Computed values

1. Ba3InCl3F6 in P63/m: r²SCAN shifted to the HSE06 gap photon energy at which the direct absorption coefficient reaches 1 μm⁻¹ 5.94 eV, computed energy difference ΔE (absorption onset minus band gap) 0.20 eV, photon energy at which the direct absorption coefficient reaches 10 μm⁻¹ 6.41 eV, direct-transition absorption coefficient α(589 nm) 0.00 per μm, η_max of an ideal 0.5 μm thick solar cell (direct transitions only) 0.0 %
2. Ba3SrCa2S6 in C2/m: r²SCAN+rVV10 shifted to the HSE06 gap photon energy at which the direct absorption coefficient reaches 1 μm⁻¹ 3.49 eV, computed energy difference ΔE (absorption onset minus band gap) 0.41 eV, photon energy at which the direct absorption coefficient reaches 10 μm⁻¹ 3.69 eV, direct-transition absorption coefficient α(589 nm) 0.00 per μm, η_max of an ideal 0.5 μm thick solar cell (direct transitions only) 1.1 %
3. HIRb2 in R-3m, no. 166: r²SCAN+rVV10 shifted to the HSE06 gap photon energy at which the direct absorption coefficient reaches 1 μm⁻¹ 4.53 eV, computed energy difference ΔE (absorption onset minus band gap) 0.11 eV, photon energy at which the direct absorption coefficient reaches 10 μm⁻¹ 4.70 eV, direct-transition absorption coefficient α(589 nm) 0.00 per μm, η_max of an ideal 0.5 μm thick solar cell (direct transitions only) 0.0 %
4. F6RbRhZn in Imma, no. 74: r²SCAN shifted to the HSE06 gap photon energy at which the direct absorption coefficient reaches 1 μm⁻¹ 3.91 eV, computed energy difference ΔE (absorption onset minus band gap) 0.24 eV, photon energy at which the direct absorption coefficient reaches 10 μm⁻¹ 4.28 eV, direct-transition absorption coefficient α(589 nm) 0.00 per μm, η_max of an ideal 0.5 μm thick solar cell (direct transitions only) 0.1 %
5. C8H22Al2F2N2O8P2 in P-1, no. 2: r²SCAN+rVV10 shifted to the HSE06 gap photon energy at which the direct absorption coefficient reaches 1 μm⁻¹ 8.48 eV, computed energy difference ΔE (absorption onset minus band gap) 0.82 eV, photon energy at which the direct absorption coefficient reaches 10 μm⁻¹ 9.17 eV, direct-transition absorption coefficient α(589 nm) 0.00 per μm, η_max of an ideal 0.5 μm thick solar cell (direct transitions only) 0.0 %
6. strontium selenogallate in I422, no. 97: r²SCAN+rVV10 shifted to the HSE06 gap photon energy at which the direct absorption coefficient reaches 1 μm⁻¹ 3.59 eV, computed energy difference ΔE (absorption onset minus band gap) 0.83 eV, photon energy at which the direct absorption coefficient reaches 10 μm⁻¹ 3.85 eV, direct-transition absorption coefficient α(589 nm) 0.00 per μm, η_max of an ideal 0.5 μm thick solar cell (direct transitions only) 0.9 %
7. Cl4Cs2Se in I4/mmm, no. 139: r²SCAN+rVV10 shifted to the HSE06 gap photon energy at which the direct absorption coefficient reaches 1 μm⁻¹ 4.74 eV, computed energy difference ΔE (absorption onset minus band gap) 1.30 eV, photon energy at which the direct absorption coefficient reaches 10 μm⁻¹ 4.77 eV, direct-transition absorption coefficient α(589 nm) 0.00 per μm, η_max of an ideal 0.5 μm thick solar cell (direct transitions only) 0.4 %
8. Cl8K2PbU in P2/m, no. 10: r²SCAN+U shifted to the HSE06 gap photon energy at which the direct absorption coefficient reaches 1 μm⁻¹ 3.78 eV, computed energy difference ΔE (absorption onset minus band gap) 0.95 eV, photon energy at which the direct absorption coefficient reaches 10 μm⁻¹ 5.19 eV, direct-transition absorption coefficient α(589 nm) 0.00 per μm, η_max of an ideal 0.5 μm thick solar cell (direct transitions only) 0.6 %
9. CsYP4O12 in P21/c: r²SCAN shifted to the HSE06 gap photon energy at which the direct absorption coefficient reaches 1 μm⁻¹ 8.09 eV, computed energy difference ΔE (absorption onset minus band gap) 0.43 eV, photon energy at which the direct absorption coefficient reaches 10 μm⁻¹ 8.45 eV, direct-transition absorption coefficient α(589 nm) 0.00 per μm, η_max of an ideal 0.5 μm thick solar cell (direct transitions only) 0.0 %
10. Zn(C2NF3)2(AsF6)2 in P21/c: r²SCAN+rVV10 shifted to the HSE06 gap photon energy at which the direct absorption coefficient reaches 1 μm⁻¹ 8.35 eV, computed energy difference ΔE (absorption onset minus band gap) 0.17 eV, photon energy at which the direct absorption coefficient reaches 10 μm⁻¹ 8.52 eV, direct-transition absorption coefficient α(589 nm) 0.00 per μm, η_max of an ideal 0.5 μm thick solar cell (direct transitions only) 0.0 %
11. C8H7BrO3 in C2/c, no. 15: r²SCAN+rVV10 shifted to the HSE06 gap photon energy at which the direct absorption coefficient reaches 1 μm⁻¹ 3.71 eV, computed energy difference ΔE (absorption onset minus band gap) 0.02 eV, photon energy at which the direct absorption coefficient reaches 10 μm⁻¹ 3.81 eV, direct-transition absorption coefficient α(589 nm) 0.00 per μm, η_max of an ideal 0.5 μm thick solar cell (direct transitions only) 0.5 %
12. lithium zinc germanate in Pc, no. 7: r²SCAN shifted to the HSE06 gap photon energy at which the direct absorption coefficient reaches 1 μm⁻¹ 5.12 eV, computed energy difference ΔE (absorption onset minus band gap) 0.03 eV, photon energy at which the direct absorption coefficient reaches 10 μm⁻¹ 5.59 eV, direct-transition absorption coefficient α(589 nm) 0.00 per μm, η_max of an ideal 0.5 μm thick solar cell (direct transitions only) 0.0 %
13. CaGa2Se4 in Fddd: r²SCAN shifted to the HSE06 gap photon energy at which the direct absorption coefficient reaches 1 μm⁻¹ 3.36 eV, computed energy difference ΔE (absorption onset minus band gap) 0.33 eV, photon energy at which the direct absorption coefficient reaches 10 μm⁻¹ 3.68 eV, direct-transition absorption coefficient α(589 nm) 0.00 per μm, η_max of an ideal 0.5 μm thick solar cell (direct transitions only) 1.9 %
14. Y2TeO6 in P212121: r²SCAN shifted to the HSE06 gap photon energy at which the direct absorption coefficient reaches 1 μm⁻¹ 5.64 eV, computed energy difference ΔE (absorption onset minus band gap) 0.38 eV, photon energy at which the direct absorption coefficient reaches 10 μm⁻¹ 6.00 eV, direct-transition absorption coefficient α(589 nm) 0.00 per μm, η_max of an ideal 0.5 μm thick solar cell (direct transitions only) 0.0 %
15. Na2S3Zr in C2/m, no. 12: r²SCAN shifted to the HSE06 gap photon energy at which the direct absorption coefficient reaches 1 μm⁻¹ 3.14 eV, computed energy difference ΔE (absorption onset minus band gap) 0.43 eV, photon energy at which the direct absorption coefficient reaches 10 μm⁻¹ 3.25 eV, direct-transition absorption coefficient α(589 nm) 0.00 per μm, η_max of an ideal 0.5 μm thick solar cell (direct transitions only) 2.9 %
16. sodium manganese phosphate in Cmcm, no. 63: r²SCAN+U shifted to the HSE06 gap photon energy at which the direct absorption coefficient reaches 1 μm⁻¹ 6.03 eV, computed energy difference ΔE (absorption onset minus band gap) 0.96 eV, photon energy at which the direct absorption coefficient reaches 10 μm⁻¹ 7.39 eV, direct-transition absorption coefficient α(589 nm) 0.00 per μm, η_max of an ideal 0.5 μm thick solar cell (direct transitions only) 0.0 %
17. C3H10Cl2N2Pd in Pbcm, no. 57: r²SCAN+rVV10 shifted to the HSE06 gap photon energy at which the direct absorption coefficient reaches 1 μm⁻¹ 4.46 eV, computed energy difference ΔE (absorption onset minus band gap) 1.18 eV, photon energy at which the direct absorption coefficient reaches 10 μm⁻¹ 5.49 eV, direct-transition absorption coefficient α(589 nm) 0.00 per μm, η_max of an ideal 0.5 μm thick solar cell (direct transitions only) 0.0 %
18. iron thiogallate in I-4, no. 82: r²SCAN shifted to the HSE06 gap photon energy at which the direct absorption coefficient reaches 1 μm⁻¹ 3.06 eV, computed energy difference ΔE (absorption onset minus band gap) 0.11 eV, photon energy at which the direct absorption coefficient reaches 10 μm⁻¹ 3.55 eV, direct-transition absorption coefficient α(589 nm) 0.00 per μm, η_max of an ideal 0.5 μm thick solar cell (direct transitions only) 3.3 %
19. C15H18O3S in P2_1, no. 4: r²SCAN+rVV10 shifted to the HSE06 gap photon energy at which the direct absorption coefficient reaches 1 μm⁻¹ 4.94 eV, computed energy difference ΔE (absorption onset minus band gap) 0.13 eV, photon energy at which the direct absorption coefficient reaches 10 μm⁻¹ 5.07 eV, direct-transition absorption coefficient α(589 nm) 0.00 per μm, η_max of an ideal 0.5 μm thick solar cell (direct transitions only) 0.0 %
20. F6RhTlZn in Imma, no. 74: r²SCAN shifted to the HSE06 gap photon energy at which the direct absorption coefficient reaches 1 μm⁻¹ 3.94 eV, computed energy difference ΔE (absorption onset minus band gap) 0.31 eV, photon energy at which the direct absorption coefficient reaches 10 μm⁻¹ 4.27 eV, direct-transition absorption coefficient α(589 nm) 0.00 per μm, η_max of an ideal 0.5 μm thick solar cell (direct transitions only) 0.1 %
21. lead diselenite in P2_1/c, no. 14: r²SCAN shifted to the HSE06 gap photon energy at which the direct absorption coefficient reaches 1 μm⁻¹ 4.59 eV, computed energy difference ΔE (absorption onset minus band gap) 0.05 eV, photon energy at which the direct absorption coefficient reaches 10 μm⁻¹ 4.72 eV, direct-transition absorption coefficient α(589 nm) 0.00 per μm, η_max of an ideal 0.5 μm thick solar cell (direct transitions only) 0.0 %
22. FO2Sb in C2/c, no. 15: r²SCAN shifted to the HSE06 gap photon energy at which the direct absorption coefficient reaches 1 μm⁻¹ 3.54 eV, computed energy difference ΔE (absorption onset minus band gap) 0.27 eV, photon energy at which the direct absorption coefficient reaches 10 μm⁻¹ 4.42 eV, direct-transition absorption coefficient α(589 nm) 0.00 per μm, η_max of an ideal 0.5 μm thick solar cell (direct transitions only) 1.2 %
23. AlBFe2O5 in Pbam, no. 55: r²SCAN+U shifted to the HSE06 gap photon energy at which the direct absorption coefficient reaches 1 μm⁻¹ 3.72 eV, computed energy difference ΔE (absorption onset minus band gap) 0.94 eV, photon energy at which the direct absorption coefficient reaches 10 μm⁻¹ 6.16 eV, direct-transition absorption coefficient α(589 nm) 0.00 per μm, η_max of an ideal 0.5 μm thick solar cell (direct transitions only) 2.4 %
24. K2NpBr6 in P-31m: r²SCAN+rVV10 shifted to the HSE06 gap photon energy at which the direct absorption coefficient reaches 1 μm⁻¹ 3.79 eV, computed energy difference ΔE (absorption onset minus band gap) 0.71 eV, photon energy at which the direct absorption coefficient reaches 10 μm⁻¹ 3.89 eV, direct-transition absorption coefficient α(589 nm) 0.00 per μm, η_max of an ideal 0.5 μm thick solar cell (direct transitions only) 0.5 %